Computed values

Na4CrO4 [P-1] by r²SCAN + spin-orbit coupling → spin magnetization μ₀M 0.19 T